Calculations on FeNi3Ge4 (R3, no. 146) (double counting: fixed, bands: r2scan, kelvin: 600) with r2SCAN+DMFT at 600 K with a fixed double counting, paramagnetic yield a DMFT gap in the paramagnetic phase of 0.0 eV, a mass enhancement m*/m from DFT+DMFT of 1.35, a DMFT electronic specific heat coefficient per formula unit of 15.0 mJ/(mol K²), a largest persistent on-site moment along one axis in the paramagnetic DMFT solution of 0.41 μB and a largest DMFT instantaneous local moment m_inst along the spin quantisation axis of 1.78 μB.

Calculations on La6Ga2Bi (Immm) with r2SCAN yield a Ga–Ga nearest-neighbor distance of 2.60 Å, a nearest-neighbour La–Ga distance of 3.12 Å and a nearest-neighbour La–Bi distance of 3.44 Å.

With PBEsol, we obtain for BaRaCaTeO6 (F-43m, no. 216) (remark: without LO-TO splitting) a top zone-centre optical mode of 724 cm^-1.

Calculations on a (111)-oriented surface of Hf2ReIr (P4/mmm, no. 123) with r2SCAN yield a surface energy σ of 2.6 J/m^2.

With r2SCAN shifted to the HSE06 gap, we obtain for Eu2Mo4O15 (P-1) a 589 nm refractive index along an indicatrix axis inclined at 56° to b of 2.01, a n at 589 nm along the indicatrix axis 20° from the crystallographic c axis of 2.05 and an index of refraction at 589 nm along a principal axis tilted 26° from a of 2.09.

With r2SCAN, we obtain for the (311) surface of ScNi2 (Fd-3m) (no spin) a work function Φ of 3.9 eV.

Calculations on Cd2CoNpO6 (P2_1/c, no. 14) with r2SCAN+U yield a nearest-neighbour Co–O distance of 2.06 Å, a nearest-neighbour Np–O distance of 2.06 Å and a nearest-neighbour Cd–O distance of 2.26 Å.

With HSE06, we obtain for FeSeO (P21/c) (+2.4% biaxial strain in the (100) plane) (remark: doubtful: the k-points may have missed a band edge, or a crossing of bands) a calculated electronic band gap of 3.0 eV.

Calculations on Na3U3NpN8 (R-3m, no. 166) with r2SCAN yield a size of the spin moment per uranium atom with spin-orbit interaction included of 0.82 μB and a size of the spin moment per neptunium atom with spin-orbit interaction included of 0.98 μB.

Calculations on Hf2TaNbC4 (P2/m) with r2SCAN yield an electrical resistivity at 300 K of 20 micro-ohm cm.

Calculations on SrPt2O6 (P-31m, no. 162) with r2SCAN yield a net spin moment of 0.0 μB/atom.

With SevenNet-0 (machine-learned potential), we obtain for Pd4NiAuSn2 (Pmmm, no. 47) an average volume per atom of 16 Å³/atom.

Calculations on TaV5Rh2 (P-4m2, no. 115) with r2SCAN (remark: metallic, and in good metals electrons carry most of the heat) yield a Wiedemann–Franz estimate of the electron thermal conductivity in PBEsol at 300 K of 22 W/(m K), a B/G of 2.06, a longitudinal sound velocity of 6.35 km/s, a transverse elastic wave velocity vt of 3.45 km/s, an average acoustic velocity of 3.84 km/s, a Debye temperature θD of 475 K and a minimum phonon thermal conductivity of 1.3 W/(m K).

Calculations on MnPa2MoO8 (I-4m2) with r2SCAN+U yield an E above hull of 54 meV atom⁻¹, a D_calc of 8.65 g/cm^3 and an E_form (SOC) of -3.150 eV atom⁻¹.

Calculations on the a-Lu0.9Si0.1O1.55/4H-SiC insulator-semiconductor interface with r2SCAN with hybrid band edges (remark: a learned potential made the glass) yield a VBO (barrier for holes) of 2.215 eV.

With r2SCAN, we obtain for RhPd8Ag2 (C2/m) a Pd–Pd nearest-neighbor distance of 2.73 Å, a nearest-neighbour Rh–Pd distance of 2.74 Å and a nearest-neighbour Pd–Ag distance of 2.79 Å.

With r2SCAN+rVV10, we obtain for amorphous indium-germanium-tellurium (13 at.% In, 47 at.% Ge and 40 at.% Te) (remark: a learned potential made the glass) a material density of 5.664 g/cm^3, a modulus of elasticity in tension of 39.819 GPa, an average coordination number Z of 3.327, a bond length (mean) of 2.694 Å and an energy of formation from the elements of -0.005 eV atom⁻¹.

With r2SCAN+rVV10, we obtain for Y3Ag4AlS8 (C2/m, no. 12) an effective mass of electrons along the crystallographic b axis of 0.30 mₑ, an electron mass 7° off the a-axis of 0.32 mₑ and an electron m* at 7° relative to the a–b plane normal of 5.2 mₑ.

Calculations on TlCu(SeO4)(OH) (P2_1/m, no. 11) with r2SCAN+U yield a heat of formation of -0.9 eV atom⁻¹.

Calculations on Sr2SiS4 (Pnma, no. 62) with r2SCAN+rVV10 yield an effective mass of electrons along the crystallographic b axis of 0.71 mₑ, a c-axis electron effective mass of 0.75 mₑ and an electron m* (∥ a) of 35 mₑ.

Calculations on n-type carriers in Mg2Cd2TeSe3 (C2, no. 5) with r2SCAN + spin-orbit coupling yield a (PF/τ)_max (300 K) of 1.7 ×10¹⁰ W/(m K² s), a (PF/τ)_max (600 K) of 4.6 ×10¹⁰ W/(m K² s) and a (PF/τ)_max (900 K) of 8.2 ×10¹⁰ W/(m K² s).

Calculations on V(In)-F(O) in c-In2O3 with r2SCAN (remark: the host may rearrange around F_O–v_In(+1)) yield a metastable (+/0) thermodynamic transition level above the valence band edge of 1.06 eV.

Calculations on Ba2SrOsO6 (I4/m, no. 87) with r2SCAN yield a 5d-projected local density of states at the Fermi level per eV per barium atom of 0.087, a 4d-projected local density of states at the Fermi level per eV per strontium atom of 0.10, a 5d-projected local density of states at the Fermi level per eV per osmium atom of 1.75 and a 2p-projected local density of states at the Fermi level per eV per oxygen atom of 0.28.

Calculations on tetragonal ZrO2 (+4.5% shear strain between [100] and [001]) with SCAN yield a strain energy Es of 2.285 meV atom⁻¹ and a shear component of the stress tensor of 1.332 GPa.